First-principles data

We ran r2SCAN+rVV10 with HSE06 band edges on Sr3P2O8 (0001) covered by Zn (0001) (remark: this method failed a lab check: a barrier's change between two metals on one substrate) and found that its electron barrier is 4.19 eV and its hole barrier is 3.34 eV.

We ran r2SCAN+rVV10 with HSE06 band edges on YOF (0001) covered by WP2 (010) (remark: this method failed a lab check: a barrier's change between two metals on one substrate) and found that its electron barrier is 4.19 eV and its hole barrier is 2.47 eV.

We ran r2SCAN+rVV10 with HSE06 band edges on PbO (100) covered by Ag (100) (remark: this method failed a lab check: a barrier's change between two metals on one substrate) and found that its electron barrier is 0.798 eV and its hole barrier is 2.10 eV. As measured, Ag on PbO has a Schottky barrier for electrons of 0.95 eV (300 K, n-type, highest reported value).

When CdF2 (110) covered by NdZn (110) is calculated with r2SCAN+rVV10 with HSE06 band edges (remark: this method failed a lab check: a barrier's change between two metals on one substrate; 4f levels left out), the electron barrier is 0.285 eV and the hole barrier is 4.94 eV.

When an amorphous Y0.7La0.3O1.5/GaN stack is calculated with r2SCAN with hybrid band edges (remark: a learned potential made the glass; this method failed a lab check: barrier for electrons), the electron barrier is 1.531 eV.

We ran r2SCAN with HSE06 band edges on a ScCu2Ga/6H-SiC (0001) Schottky junction (remark: this method failed its lab check) and found that its electron barrier is 1.08 eV and its hole barrier is 1.83 eV.

We ran r2SCAN+rVV10 with HSE06 band edges on P-6m2 WN(0001) on Fd-3m Gd2Sn2O7(110) (remark: this method failed a lab check: a barrier's change between two metals on one substrate; 4f levels left out) and found that its electron barrier is 0.95 eV and its hole barrier is 3.61 eV.

When Fm-3m ThSe(100) on P-3m1 PtS2(0001) is calculated with r2SCAN+rVV10 with HSE06 band edges (remark: this method failed a lab check: a barrier's change between two metals on one substrate), the electron barrier is 1.08 eV and the hole barrier is 0.116 eV.

When GaSe (0001) (P63/mmc) covered by ZrNi3 (10-10) is calculated with r2SCAN+rVV10 with HSE06 band edges (remark: this method failed a lab check: a barrier's change between two metals on one substrate), the electron barrier is 0.63 eV and the hole barrier is 1.17 eV.

When Ge(001)/NiGe(001) heterointerface with Si atoms occupying Ge sites (1.03×10¹⁴ per cm²) is calculated with HSE06 hybrid DFT (remark: the Fermi level reaches a band edge; an idealized interface; the same calculation in r2SCAN failed its lab check), the electron barrier is 0.72 eV and the hole barrier is 0.02 eV.

We ran r2SCAN+rVV10 with HSE06 band edges on monolayer MoS2 on In(101) (remark: this method failed a lab check: a barrier's change between two contacts, against spectra) and found that its electron barrier is 0.26 eV and its hole barrier is 1.818 eV.

We ran r2SCAN+rVV10 with HSE06 band edges on P63/mmc Hf2S(0001) on Pnma SrZrO3(001) (remark: this method failed a lab check: a barrier's change between two metals on one substrate) and found that its electron barrier is 0.38 eV and its hole barrier is 4.93 eV.

We ran r2SCAN+rVV10 with HSE06 band edges on NaI (100) covered by ZrN (100) (remark: this method failed a lab check: a barrier's change between two metals on one substrate) and found that its electron barrier is 0.13 eV and its hole barrier is 4.34 eV.

We ran r2SCAN with HSE06 band edges on AuAl2 on AlN(000-1) (remark: this method failed its lab check) and found that its electron barrier is 2.44 eV and its hole barrier is 3.17 eV.

When the 1L-PtSe2/Rh (111) interface is calculated with r2SCAN+rVV10 with HSE06 band edges (remark: this method failed a lab check: a barrier's change between two contacts, against spectra), the electron barrier is 1.15 eV and the hole barrier is 0.587 eV.

We ran r2SCAN with hybrid band edges on an amorphous Ga0.6Y0.4O0.91N0.39/InGaAs2 stack (remark: a learned potential made the glass; this method failed its lab check) and found that its electron barrier is 1.586 eV and its hole barrier is 1.712 eV.